Computed values

r2SCAN+rVV10 predicts that the 121Sb Mössbauer spectrum of Ba4SbOTe in Cmcm has a Sb Mössbauer isomer shift with respect to InSb of 1.29 mm/s, a signed quadrupole coupling constant (QCC) of Sb of -1.90 mm/s, a V_zz(Sb) of 4.34 ×10²¹ V/m² and an EFG asymmetry parameter η at the Sb site of 0.77.